Computed values

compound, symmetry, method, result
Sr2FeO3Cl, P4/nmm, rev-vdW-DF2, volume of the unit cell 218.4 Å³; number of formula units Z 2
WSSe, P-3m1, LDA, volume of the unit cell (6 atoms) 109.5 Å³
HoAu intermetallic, Cmcm, r²SCAN, volume of the unit cell 185.0 Å³; number of atoms in the cell 8
rubidium yttrium oxide (Rb3YO3), C2/m, r²SCAN, volume of the unit cell (28 atoms) 669.5 Å³
SiOS3, I-4, r²SCAN+rVV10, volume of the unit cell (40 atoms) 834.8 Å³
ZrTi4N5, R-3m, GFN1-xTB (tight binding), volume of the unit cell (hexagonal axes) 279.9 Å³; number of formula units Z 3
hafnium tungsten oxide (Hf3WO8), Pmmm, PBEsol, volume of the unit cell (Z = 1) 124.4 Å³; volume per atom 10.36 Å³
La2O2Te, I4/mmm, MACE-MPA-0 (machine-learned potential), volume of the unit cell (Z = 2) 222.4 Å³; volume per atom 22.24 Å³
barium hafnium sulfide (Ba2HfS4), I4/mmm, PBEsol, volume of the unit cell 372.1 Å³; number of formula units Z 2
Al3InN4, P-43m, SCAN+rVV10, volume of the unit cell 91.86 Å³; number of formula units Z 1
VNi3 intermetallic, P21/m, r²SCAN, volume of the unit cell 173.8 Å³; number of formula units Z 4; volume per atom 10.86 Å³
copper zinc zirconium sulfide (Cu2ZnZrS4), I-4, PET-OMat-S (machine-learned potential), volume of the unit cell 323.8 Å³; number of formula units Z 2